DFT results

monoclinic Sr2Pt2Si (C2/c) was studied in r2SCAN, where its ΔH_f equals -0.96 eV atom⁻¹.
monoclinic Ni2TiTe3 (P21/m) was studied in r2SCAN+rVV10, where its E_exf equals 23.7 meV Å⁻², its exfoliation energy E_exf equals 80 meV/atom, its monolayer density of states at the Fermi level equals 0.54 per eV per atom, its Φ_monolayer equals 4.86 eV and its net magnetic moment of the monolayer equals 0.98 μB per formula unit.
Within HSE06 + spin-orbit coupling, Cd5Te4Se (P3m1) is found to have an undoped Seebeck coefficient α at 600 K (scattering rate ∝ DOS) of -688 uV/K and an undoped Seebeck coefficient α at 900 K (scattering rate ∝ DOS) of -496 uV/K.
Within BEEF-vdW, tetragonal SrNiZnGe2 (I4mm) is found to have an average volume per atom of 20.0 Å^3/atom.